Calculated properties

| crystal | symmetry | theory | result |
|---|---|---|---|
| cubic Ba-Sr-Au-Ag compound BaSrAuAg | F-43m, #216 | DFT (LDA) | unit-cell volume 444.4 Å³; number of formula units Z 4 |
| hexagonal Sr5Mg19Si12 (strontium magnesium silicide) | P-62m, #189 | DFT (r2SCAN) | conventional cell volume (Z = 1) 798.1 Å³ |
| RuPt2NiAl4 | Pmmm | PET-OMat-S (machine-learned potential) | unit cell volume 109.6 Å³; number of formula units Z 1; volume per atom 13.70 Å³ |
| tetragonal Ta-Ag compound TaAg4 | I4/m, #87 | r2SCAN-L | volume of the conventional unit cell 174.7 Å³; number of atoms in the cell 10 |
| tetragonal Hf2MoGe2 (hafnium molybdenum germanide) | P4/mbm, #127 | DFT (r2SCAN) | unit cell volume 173.6 Å³; number of formula units Z 2; volume per atom 17.36 Å³ |
| Ba3Lu2O5Te | P4/mmm | DFT (r2SCAN) | volume of the unit cell (Z = 1) 225.1 Å³ |
| tetragonal Y-Cu-In compound Y2CuIn | P4/mmm, #123 | DFT (r2SCAN) | volume of the unit cell (4 atoms) 94.80 Å³ |
| rhombohedral Ti-Cu compound TiCu | R-3m, #166 | SevenNet-l3i5 (machine-learned potential) | unit cell volume (hexagonal axes) 89.57 Å³; number of atoms in the cell 6 |
| tetragonal Fe-Pd-Ni compound FePdNi2 | P4/mmm, #123 | MACE-MPA-0 (machine-learned potential) | unit cell volume (4 atoms) 49.93 Å³; volume per atom 12.48 Å³ |
| HfVS3 | C2/m | DFT (r2SCAN) | unit cell volume (Z = 4) 390.0 Å³ |
| bütschliite K2CaC2O6 | - | MACE-MPA-0 (machine-learned potential) | unit cell volume (hexagonal axes, 33 atoms) 483.4 Å³ |
| SrMgZnN2 | P3m1 | HSEsol | volume of the conventional unit cell (Z = 1) 67.20 Å³ |
| orthorhombic SnSi3O8 | Cmmm, #65 | PET-MAD-S 1.6 (machine-learned potential) | volume of the unit cell 211.4 Å³; number of formula units Z 2 |
| tetragonal Cs4CuGaTe4 (cesium copper gallium telluride) | I-4, #82 | r2SCAN+rVV10 | cell volume 1031 Å³; number of atoms in the cell 20 |
| orthorhombic HfSbI | Pmmn, #59 | r2SCAN+D4 | unit cell volume (Z = 2) 196.7 Å³ |
| rhombohedral Mg2CdHg3O6 (magnesium cadmium mercury oxide) | R3, #146 | CHGNet 0.3.0 (machine-learned potential) | unit cell volume (hexagonal axes, 36 atoms) 576.6 Å³ |